First-principles data

amorphous silicon-antimony-tellurium-selenium (25 at.% Si, 33 at.% Sb, 31 at.% Te and 11 at.% Se)
functional: r²SCAN with HSE06's shift
remark: a learned potential made the glass
n at 1550 nm: 4.136

amorphous Sb47S53
functional: r²SCAN with HSE06's shift
remark: a learned potential made the glass
n at 1550 nm: 3.083

amorphous gallium-arsenic-selenium-sulfur (21 at.% Ga, 43 at.% As, 9 at.% Se and 27 at.% S)
functional: r²SCAN with HSE06's shift
remark: a learned potential made the glass
n at 1550 nm: 2.891

amorphous germanium-arsenic-selenium (14 at.% Ge, 18 at.% As and 68 at.% Se)
functional: r²SCAN with HSE06's shift
remark: a learned potential made the glass
n at 1550 nm: 2.563

amorphous tin-arsenic-antimony-selenium (15 at.% Sn, 50 at.% As, 5 at.% Sb and 30 at.% Se)
functional: r²SCAN with HSE06's shift
remark: a learned potential made the glass
n at 1550 nm: 4.210

amorphous germanium-antimony-selenium (25 at.% Ge, 16 at.% Sb and 59 at.% Se)
functional: r²SCAN with HSE06's shift
remark: a learned potential made the glass
n at 1550 nm: 2.997

amorphous germanium-selenium-sulfur (49 at.% Ge, 14 at.% Se and 37 at.% S)
functional: r²SCAN with HSE06's shift
remark: a learned potential made the glass
n at 1550 nm: 3.206

amorphous Ge44Se28Te28
functional: r²SCAN with HSE06's shift
remark: a learned potential made the glass
n at 1550 nm: 4.043